DFT results

Task: estimate the r2SCAN with spin–orbit coupling result for electrons in TlPt2Se3 [P-3m1] (remark: The undoped crystal's own electrons and holes change the coefficient by 10 μV/K or more up to 10¹⁸ per cm³ at 600 K and up to 10¹⁹ at 900 K, and the second set's often at heavier doping and lower temperature too. Those values hang on the gap, and on giving electrons and holes the same relaxation time. r2SCAN usually makes a gap too narrow. HSE06 gives these bands a gap of 0.92 eV).
Answer: max. power factor/τ (T = 300 K) 26 ×10¹⁰ W/(m K² s), max. power factor/τ (T = 600 K) 54 ×10¹⁰ W/(m K² s) and max. power factor/τ (T = 900 K) 71 ×10¹⁰ W/(m K² s)